DFT results

Calculations on the (0001) surface plane of AlB2-type scandium diboride with r2SCAN yield a work function of 3.3 eV. In experiments on ScB2 (P6/mmm), the work function is 2.9 eV (298 K).